Sc₃Ag (Imma, orthorhombic) / DFT (r2SCAN) / volume 22.2 Å³/atom
LiVCl₄ (P-1, triclinic) / r²SCAN+U+rVV10 / electron mass (at 3° from b) 7.0 m_e
Gd₃AlCrS₇ (P1, triclinic) / DFT (r2SCAN) / rms displacement at 298 K (Gd, a) 0.096 Å / rms displacement at 298 K (Gd, b) 0.091 Å / rms displacement at 298 K (Gd, c) 0.090 Å / rms displacement at 298 K (Al, a) 0.078 Å / rms displacement at 298 K (Al, b) 0.093 Å / rms displacement at 298 K (Al, c) 0.093 Å
La₁₂Ni₆P (Im-3, cubic) / DFT (r2SCAN) / interband ε2 (3 eV) 13 / interband ε2 (5 eV) 5.7
Y₂FeIrSi₂ (P-4m2, tetragonal) / DFT (r2SCAN) (remark: metallic, and in good metals electrons carry most of the heat) / bulk over shear modulus 1.59 / longitudinal sound speed 5.20 km/s / transverse sound speed 3.04 km/s / mean sound speed 3.38 km/s / Debye temperature 381 K / minimum lattice thermal conductivity 0.90 W/(m K)
Ag2AuTe5 (C2/m) / r²SCAN+rVV10 / elastic constant (C44) 12.3 GPa / elastic constant (C55) 13.9 GPa / elastic constant (C66) 11.9 GPa / elastic constant (C15) -2.3 GPa / elastic constant (C25) -1.3 GPa / elastic constant (C35) -2.1 GPa
LaYCu₂O₂Se₂ (P4mm, tetragonal), holes / HSE06 + spin-orbit coupling / highest power factor over relaxation time (300 K) 7.6 ×10¹⁰ W/(m K² s) / highest power factor over relaxation time (600 K) 23 ×10¹⁰ W/(m K² s) / highest power factor over relaxation time (900 K) 38 ×10¹⁰ W/(m K² s)
Li2Zn3P2H2 (Pmm2) / DFT (r2SCAN) / net magnetic moment 0.00 μB/atom